DFT results

We ran r2SCAN on NiIr4 (space group I4/m) and found that its magnetic moment is 1.19 μB/formula unit.
We ran HSE06+D3(BJ) on the hafnium vanadium sulfide HfV2S6 (space group P-31m) (remark: another spin order may be lower) and found that its magnetic moment is 2.00 μB per formula unit.
We ran MGGAC on the iron aluminum silicide Fe4Al3Si (space group P4/mmm) (remark: other calculations of this phase find no net moment) and found that its magnetic moment is 1.78 μB per formula unit.
When Ti2AsO (space group P63/mmc) is calculated with PBE, the magnetic moment is 0.00 μB per formula unit.
We ran r2SCAN on intermetallic LaMg2Cu2 (space group C2/m) and found that its net moment is 0.00 μB/formula unit.
We ran r2SCAN on intermetallic Gd2Pt (space group Pnma) and found that its magnetic moment is 15.2 μB per formula unit.
When the lithium lanthanum phosphide Li4LaP2 (space group R-3m) is calculated with r2SCAN, the total spin moment is 0.00 μB/formula unit.
When the cadmium manganese sulfide CdMnS2 (space group R3m) is calculated with LDA (remark: not the ground state), the net magnetic moment is 5.0 μB per formula unit.
When Fe3P (space group I-4) is calculated with HSE06, the magnetic moment is 8.93 μB per formula unit.
We ran optB88-vdW+SOC on intermetallic CoCu5 (space group P2/m) (remark: another spin order may be lower) and found that its total spin moment is 1.18 μB per formula unit.
We ran r2SCAN on TmWIr8 (space group P4/m) (remark: 4f moments left out) and found that its total magnetic moment per formula unit is 0.00 μB.
We ran r2SCAN on Y2ZnPbBi (space group R-3m) and found that its magnetic moment per formula unit is 0.00 μB.
We ran r²SCAN+U on Ti2Sr2AsF5 (space group Fmm2) and found that its magnetic moment per formula unit is 0.00 μB.
We ran r2SCAN on TlSbS2 (space group Cm) and found that its net moment m per formula unit is 0.00 μB.
We ran r²SCAN+rVV10 on MgPtSi (space group Pnma) and found that its net magnetic moment is 0.00 μB per formula unit.
When the lanthanum iron germanide LaFe2Ge (space group P6_3/mmc) is calculated with PBEsol (remark: another spin order may be lower), the net moment is 2.45 μB/formula unit.
When MnZn2Ta2O8 (space group C2/c) is calculated with PBE+U, the total magnetic moment is 0.00 μB per formula unit.
When the vanadium molybdenum sulfide V2MoS6 (space group P-1) is calculated with HSE06 (remark: another spin order may be lower), the magnetic moment is 1.92 μB/formula unit.
When the strontium nickel fluoride Sr2NiF6 (space group Pbca) is calculated with r²SCAN+U+rVV10, the total spin moment per formula unit is 0.00 μB.
When BaZn2Al5 (space group Immm) is calculated with r2SCAN, the net moment is 0.00 μB/formula unit.
When V2FeNi9 (space group Immm) is calculated with N12 (remark: another spin order may be lower), the magnetic moment is 3.32 μB per formula unit.
We ran PBE on intermetallic TiNb3Co8 (space group P-4m2) (remark: another spin order may be lower) and found that its net moment m per formula unit is 2.10 μB.
When B2 AlSc is calculated with r2SCAN, the net moment per formula unit is 0.00 μB.
We ran BEEF-vdW on double perovskite MoFeSr2O6 (space group I4/mmm) and found that its magnetic moment is 4.00 μB/formula unit.
We ran rVV10+U on YUO4 (space group P4/mmm) and found that its magnetic moment is 1.00 μB/formula unit.
When Os7Ir2Cu (space group P-6m2) is calculated with PBE, the total spin moment per formula unit is 0.00 μB.
We ran revPBE on C14 Laves phase Fe2Ta and found that its magnetic moment is 2.71 μB per formula unit.
We ran r²SCANh on perovskite RhLaO3 and found that its total magnetic moment per formula unit is 0.00 μB.
When B32 ZnLi is calculated with r2SCAN, the total magnetic moment per formula unit is 0.00 μB.
When Mn2ZnOF4 (space group Imm2) is calculated with r²SCAN+U, the net moment per formula unit is 0.00 μB.
When the scandium zirconium manganese antimonide Sc3Zr3MnSb2 (space group P-62m) is calculated with PBEsol (remark: other calculations of this phase find no net moment), the total magnetic moment is 0.96 μB per formula unit.
When Mn2Pt3C6N6 (space group P-31m) is calculated with r2SCAN, the net moment m per formula unit is 0.00 μB.